hexagonal Co3NiCu3Ag in P-6m2, no. 187
functional: PET-OMat-S (machine-learned potential)
volume of the conventional unit cell (Z = 1): 96.77 Å³

orthorhombic YCo4Ni in Cmmm, no. 65
functional: MACE-MPA-0 (machine-learned potential)
conventional cell volume (12 atoms): 166.3 Å³

monoclinic Ti4TaNbMo6 in Cm, no. 8
functional: HSE06 hybrid DFT
unit cell volume: 384.3 Å³
number of atoms in the cell: 24
volume per atom: 16.01 Å³

tetragonal Cs2MgHfO4 in I-4, no. 82
functional: r2SCAN meta-GGA
volume of the unit cell (Z = 2): 324.5 Å³

rhombohedral ErAlB2O6 in R-3, no. 148
functional: HSE06 hybrid DFT
cell volume (hexagonal axes, 30 atoms): 290.5 Å³

monoclinic Sr2ZnGe3 in Cm, no. 8
functional: PET-OMat-S (machine-learned potential)
volume of the conventional unit cell: 296.6 Å³
number of atoms in the cell: 12

CaSc2In4 in I4/mmm
functional: r2SCAN+rVV10
volume of the unit cell: 342.5 Å³
number of atoms in the cell: 14

tetragonal La2NP in P4/nmm, no. 129
functional: optPBE-vdW
cell volume (8 atoms): 195.8 Å³

rhombohedral BaPbTe2 in R-3m, no. 166
functional: optB88-vdW
unit cell volume (hexagonal axes): 474.3 Å³
number of atoms in the cell: 12

monoclinic AcCuSe2 in P21/c, no. 14
functional: r2SCAN meta-GGA
volume of the unit cell (Z = 4): 402.1 Å³

tetragonal BaAuInO4 in I4/mcm, no. 140
functional: r2SCAN meta-GGA
volume of the unit cell: 512.4 Å³
number of atoms in the cell: 28

trigonal lutetium oxyselenide (Lu2O2Se) in P-3m1, no. 164
functional: AM05
conventional cell volume (Z = 1): 80.05 Å³
volume per atom: 16.01 Å³